crystal	symmetry	system	functional	remark	result
Cd2InPd	P6_3/mmc, #194	-	DFT-r2SCAN	-	average Bader volume of Pd 20.2 Å3; average Bader volume of Cd 19.9 Å3; average Bader volume of In 20.9 Å3
Br3HgLi	C2/m, #12	(001) biaxial strain, ε_∥ = +1%, ε_⊥ = 0	PBEsol+D3(BJ)	-	ΔE vs. the undeformed cell 0.685 meV atom⁻¹; half-trace of the in-plane stress tensor (compression negative) 0.407 GPa
Si0.25Ge0.75/Si0.59375Ge0.40625 on Si0.25Ge0.75(001)	-	-	HSE06+SOC	-	band offset CBM(second layer) − CBM(first layer) -0.355 eV; band offset VBM(first layer) − VBM(second layer) 0.203 eV; calculated bandgap of the first layer 0.925 eV; calculated bandgap of the second layer 0.772 eV
CuMoC2O4NH5	P-1	-	DFT-r2SCAN	-	E_hull 150 meV atom⁻¹; cohesion energy 4.57 eV/atom; density ρ 2.90 g/cm^3
Ac3O10Tc2	C2/m, #12	-	DFT-HSE06	-	largest unsigned sphere-projected magnetic moment among technetium sites 0.23 μ_B
C32H32N2O4S4	P-1, #2	-	r2SCAN+rVV10	-	calculated minimum vertical gap between the valence and conduction bands 1.35 eV
InNb4Ru5	P4/mmm, #123	-	DFT-r2SCAN	-	magnetisation μ_0M 0.099 T; degree of spin polarisation at the Fermi energy 45 %
Cr4RuRh	F-43m	-	DFT-r2SCAN	metallic, and in good metals electrons carry most of the heat	bulk modulus divided by modulus of rigidity 2.00; longitudinal wave speed c_L 6.77 km s⁻¹; v_t 3.71 km s⁻¹; average sound velocity 4.13 km s⁻¹; Debye temperature T_D 536 K; κ_L,min 1.5 W/m·K